Within r2SCAN, InBi₂O₄F in C2/m is found to have a calculated smallest direct gap of 2.78 eV and a calculated band gap with SOC of 2.51 eV.
Cr₂RbF₇ in P2/m was studied in r2SCAN+U, where its calculated smallest direct gap equals 3.36 eV.
TiNiBi₂O₆ in P2₁/c was studied in HSE06, where its calculated smallest direct gap equals 3.35 eV and its calculated band gap with SOC equals 2.99 eV.
Within PBE, Ga₅Ba₄LiSe₁₂ in P4̄2₁c is found to have a calculated smallest direct gap of 1.75 eV.
In₂MnCl₄ in Pbam was studied in r2SCAN+U+rVV10, where its calculated smallest direct gap equals 1.53 eV.
HgFr₄P₂ in R3̄m was studied in HSE06, where its calculated smallest direct gap equals 1.33 eV, its calculated band gap with SOC equals 0.96 eV and its calculated smallest direct gap including spin–orbit coupling (SOC) equals 1.24 eV.
GaZn₂O₂N in Cmc2₁ was studied in HSE06, where its calculated smallest direct gap equals 2.38 eV and its calculated band gap with SOC equals 2.38 eV.
Within r2SCAN+U, NbMoO4 in Cmmm is found to have a calculated smallest direct gap of 0.99 eV.
Within HSE06, NaCaSb in P-62m is found to have a calculated smallest direct gap of 1.51 eV, a calculated band gap with SOC of 1.38 eV and a calculated smallest direct gap including spin–orbit coupling (SOC) of 1.38 eV.
Cs2ZnPb in Cmcm was studied in r2SCAN, where its calculated smallest direct gap equals 0.69 eV and its calculated band gap with SOC equals 0.70 eV.
CuCoCrF6 in P-31c was studied in HSE06, where its calculated smallest direct gap equals 2.44 eV.
Tl₂Rb₂Se₃ in C2/m was studied in HSE06, where its calculated smallest direct gap equals 1.01 eV, its calculated band gap with SOC equals 0.66 eV and its calculated smallest direct gap including spin–orbit coupling (SOC) equals 0.99 eV.
GaMn₃Cu₂O₈ in P4₃2₁2 was studied in HSE06, where its calculated smallest direct gap equals 1.32 eV.
La₂NCl₂F in Ibam was studied in r2SCAN, where its calculated smallest direct gap equals 3.06 eV.
Within r2SCAN, Cr₂GaKO₈ in P3̄ is found to have a calculated smallest direct gap of 2.92 eV.
Within HSE06, Ti₅Gd₇O₂₀ in P1 is found to have a calculated smallest direct gap of 2.25 eV and a calculated band gap with SOC of 2.25 eV.
ZrCu₂Te₂Se in C2/m was studied in HSE06, where its calculated smallest direct gap equals 0.99 eV, its calculated band gap with SOC equals 0.69 eV, its ρ equals 6.27 g/cm³ and its decomposition energy ΔE_d (compound minus competing phases) equals -4 meV atom⁻¹.
Within r2SCAN, MnNdSbO in P4/nmm (remark: 4f levels left out) is found to have a calculated smallest direct gap of 1.07 eV and a calculated band gap with SOC of 0.52 eV.
Within HSE06, CuAl3O6 in R-3 is found to have a calculated smallest direct gap of 2.78 eV.
Within HSE06, OsBr6Cl2 in P21/c is found to have a calculated smallest direct gap of 1.35 eV.
NpBr₃F in Ima2 was studied in HSE06, where its calculated smallest direct gap equals 2.50 eV.
AgPH2 in I422 was studied in HSE06, where its calculated smallest direct gap equals 3.17 eV.
CaSr₂F₆ in P3̄m1 was studied in HSE06, where its calculated smallest direct gap equals 9.18 eV.
ZnSr₂As₂ in Ibam was studied in HSE06, where its calculated smallest direct gap equals 1.49 eV and its calculated band gap with SOC equals 1.05 eV.